Calculated properties

Formula, Space group, System, Theory, Lowest barrier to long-range interstitial H migration with the HSE06 hybrid functional [eV]
RbPaO3, Pm-3m, "ion: H, by: interstitial, directions: 1", "a search for hops corrected in HSE06 (with a learned potential, which alone relaxed some or all structures)", 0.57